DFT results

We ran r2SCAN on tetragonal Zn2Rh3V [P4/mmm] and found that its spectral position of the reflectivity minimum is 700 nm and its reflectance at the dip minimum is 55 %. We ran r2SCAN on Sc4Rh2CuZn [R-3m] and found that its spectral position of the reflectivity minimum is 430 nm and its reflectance at the dip minimum is 34 %. We ran r2SCAN on hexagonal IrSc6P2 [P-62m] and found that its spectral position of the reflectivity minimum is 430 nm and its reflectance at the dip minimum is 32 %. We ran r²SCAN+rVV10 on La7BiSb2N2 [I4/mmm] and found that its spectral position of the reflectivity minimum is 640 nm and its reflectance at the dip minimum is 22 %. We ran r2SCAN on hexagonal Sn2InPt2 [P63/mmc] and found that its spectral position of the reflectivity minimum is 580 nm and its reflectance at the dip minimum is 53 %. We ran r2SCAN on orthorhombic PdBaGe2 [Pmmn] and found that its spectral position of the reflectivity minimum is 430 nm and its reflectance at the dip minimum is 39 %. We ran r2SCAN on hexagonal GaCuMg [P-62m] and found that its spectral position of the reflectivity minimum is 640 nm and its reflectance at the dip minimum is 62 %. We ran r2SCAN on TaNb2Rh [Ama2] and found that its spectral position of the reflectivity minimum is 600 nm and its reflectance at the dip minimum is 64 %. We ran r2SCAN on TmNiP [P63/mmc] and found that its spectral position of the reflectivity minimum is 390 nm and its reflectance at the dip minimum is 27 %. We ran r2SCAN on CaRh3B2 [P6/mmm] and found that its spectral position of the reflectivity minimum is 390 nm and its reflectance at the dip minimum is 37 %. When orthorhombic AuPtSr2 [Amm2] is calculated with r2SCAN, the spectral position of the reflectivity minimum is 500 nm and the reflectance at the dip minimum is 39 %. We ran r2SCAN on Sc5Ir4Pt [P4/mmm] and found that its spectral position of the reflectivity minimum is 410 nm and its reflectance at the dip minimum is 29 %. We ran r2SCAN on trigonal Ir3Si2 [P-3m1] and found that its spectral position of the reflectivity minimum is 740 nm and its reflectance at the dip minimum is 38 %. We ran r2SCAN on tetragonal Pd2CaSb2 [I4/mmm] and found that its spectral position of the reflectivity minimum is 510 nm and its reflectance at the dip minimum is 42 %. We ran r²SCAN+rVV10 on monoclinic CuY4TeSe2 [P2/m] and found that its spectral position of the reflectivity minimum is 460 nm and its reflectance at the dip minimum is 24 %. When CaPtInSn [Cmc21] is calculated with r2SCAN, the spectral position of the reflectivity minimum is 520 nm and the reflectance at the dip minimum is 48 %. We ran r2SCAN on tetragonal AuPd6Hf [P4/mmm] and found that its spectral position of the reflectivity minimum is 720 nm and its reflectance at the dip minimum is 48 %. We ran r2SCAN on YSbS [P4/nmm] and found that its spectral position of the reflectivity minimum is 560 nm and its reflectance at the dip minimum is 37 %. We ran r2SCAN on monoclinic ZnAu5Ag6 [C2/m] and found that its spectral position of the reflectivity minimum is 420 nm and its reflectance at the dip minimum is 30 %. When hexagonal AlGa2Hf6 [P-62m] is calculated with r2SCAN, the spectral position of the reflectivity minimum is 620 nm and the reflectance at the dip minimum is 51 %. When monoclinic In2ZnBa2 [C2/m] is calculated with r2SCAN, the spectral position of the reflectivity minimum is 600 nm and the reflectance at the dip minimum is 48 %. When CaCuZnSn2 [I-4m2] is calculated with r2SCAN, the spectral position of the reflectivity minimum is 690 nm and the reflectance at the dip minimum is 44 %. When tetragonal GaPdIrTi [I-4m2] is calculated with r2SCAN, the spectral position of the reflectivity minimum is 540 nm and the reflectance at the dip minimum is 50 %. We ran r2SCAN on orthorhombic IrRu2W [Cmcm] and found that its spectral position of the reflectivity minimum is 660 nm and its reflectance at the dip minimum is 58 %.